First-principles data

crystal; symmetry; functional; remark; result
La4SbSe2S; I4/mmm, tetragonal; DFT-PBE; -; cell volume (Z = 2) 471.4 Å³
HfTiO4; P-4m2, tetragonal; BLYP; -; "cell volume 67.00 Å³; number of atoms in the cell 6"
fcc Rh; -; BLYP; -; cell volume (4 atoms) 59.68 Å³
Zn2Hg2SSe3; R3m, rhombohedral; DFT-r2SCAN; -; "cell volume (hexagonal axes) 604.2 Å³; number of formula units Z 3; volume per atom 25.17 Å³"
ScPd2Sb; I4/mmm, tetragonal; mBEEF; doubtful: it relaxed to a cell whose proportions differ from the given one's by over 8%; "cell volume 139.8 Å³; number of atoms in the cell 8"
K2GeO2S; C2/m, monoclinic; DFT-r2SCAN; -; "cell volume 517.2 Å³; number of atoms in the cell 24"
ThPaTc2; Fm-3m, cubic; DFT-r2SCAN; -; "cell volume 342.6 Å³; number of formula units Z 4"
Y2HfO5; Cmcm, orthorhombic; DFT-PBE; -; "cell volume 501.5 Å³; number of atoms in the cell 32"
anatase TiO2; -; optB88-vdW; -; "cell volume 139.3 Å³; number of formula units Z 4"
Li3SO4F; P-43m, cubic; optB86b-vdW; -; "cell volume 91.91 Å³; number of formula units Z 1"
Co4Ni; I4/m, tetragonal; DFT-r2SCAN; -; cell volume (Z = 2) 107.0 Å³
NbICl4; I4, tetragonal; r²SCAN+rVV10; -; "cell volume 383.6 Å³; number of atoms in the cell 12"
NbPt3; Pmmn; DFT-PBEsol; -; "cell volume (8 atoms) 123.0 Å³; volume per atom 15.37 Å³"
Ba2Cd3AuGe4; C222, orthorhombic; DFT-HSE06; -; "cell volume 488.0 Å³; number of formula units Z 2"
InGaSb2; P3m1, trigonal; DFT-r2SCAN; -; "cell volume 384.9 Å³; number of formula units Z 3"
LaNi2As2; I4/mmm, tetragonal; PET-OMat-S (machine-learned potential); -; cell volume (Z = 2) 174.1 Å³
SmAu2Ge2; P21/m, monoclinic; DFT-r2SCAN; -; cell volume (10 atoms) 203.3 Å³
AlSiS3; C2/m, monoclinic; r²SCAN+rVV10; -; cell volume (20 atoms) 384.8 Å³
I-Cu2WSe4; -; HSE06+D3; -; "cell volume 311.8 Å³; number of formula units Z 2; volume per atom 22.27 Å³"
CsRbCd2SbAs; Amm2; DFT-PBEsol; -; cell volume (48 atoms) 1544 Å³
BiCoO3; Pnma, orthorhombic; DFT-r2SCAN; -; "cell volume (Z = 4) 218.0 Å³; volume per atom 10.90 Å³"
Hf3HgB4Bi; P3m1, trigonal; DFT-r2SCAN; -; cell volume (Z = 1) 131.8 Å³
Cs2VCl5Br; I4mm, tetragonal; DFT-PBEsol; -; cell volume (Z = 2) 528.5 Å³
ICl; P21/c, monoclinic; r²SCAN+rVV10; -; cell volume (16 atoms) 533.4 Å³
KYCoBr6; C2, monoclinic; r²SCAN+U+rVV10; -; "cell volume 586.8 Å³; number of formula units Z 2"
ZnIn2Te4; I-4; vdW-DF3-opt2; -; "cell volume 469.7 Å³; number of formula units Z 2"
Sc4TeSe5; C2, monoclinic; GAM; -; "cell volume 529.4 Å³; number of formula units Z 2; volume per atom 26.47 Å³"
NaHSeO4; P21/c, monoclinic; DFT-r2SCAN; -; "cell volume 361.8 Å³; number of formula units Z 4"
Cd2HgS2Se; P3m1, trigonal; DFT (LDA); -; "cell volume 150.7 Å³; number of atoms in the cell 6; volume per atom 25.11 Å³"
KRhO2; R-3m, rhombohedral; r²SCAN+rVV10; -; "cell volume (hexagonal axes) 148.9 Å³; number of formula units Z 3"
GaS; R3m, rhombohedral; rev-vdW-DF2; -; "cell volume (hexagonal axes) 262.7 Å³; number of formula units Z 6"
CoNiAl2; P4/mmm, tetragonal; SevenNet-0 (machine-learned potential); -; "cell volume 47.38 Å³; number of formula units Z 1"